Nb6GaPb (Pm-3) | DFT (r2SCAN) | volume of the conventional unit cell (Z = 1) 145.7 Å³
GaAl2P2As (P3m1) | DFT (LDA) | unit cell volume (6 atoms) 124.6 Å³